First-principles data

[PBEsol+DMFT] Rh2FeS4 (P-1): electronic heat capacity coefficient γ = 21.091 mJ/(mol K²)
[r2SCAN+rVV10] RuSb4 (C2/c): energy above hull = 97 meV/atom, cohesive energy = 3.66 eV/atom, states at Fermi level = 0.03 per eV per atom, unenhanced Sommerfeld coefficient = 0.40 mJ/(mol K²), density = 7.44 g/cm³, formation energy with spin-orbit coupling = -0.080 eV/atom
[r2SCAN+rVV10] GaInSeS (P-3m1): isochoric heat capacity (50 K) = 32.8 J/(mol K), isochoric heat capacity (100 K) = 61.2 J/(mol K), isochoric heat capacity (200 K) = 85.6 J/(mol K), isochoric heat capacity (298 K) = 92.8 J/(mol K), isochoric heat capacity (600 K) = 98.0 J/(mol K), isochoric heat capacity (1000 K) = 99.2 J/(mol K)
[r2SCAN] Mg23La6Ge (Fm-3m): energy above hull = 0.0 meV/atom, cohesive energy = 2.42 eV/atom, states at Fermi level = 0.65 per eV per atom, unenhanced Sommerfeld coefficient = 45.6 mJ/(mol K²), density = 3.08 g/cm³